[r2SCAN+D3(BJ)] HfZr3Sn2S4Se8 in Cm: average bond length from Hf to its 6 closest atoms = 2.660 Å, average bond length from Zr to its 6 closest atoms = 2.648 Å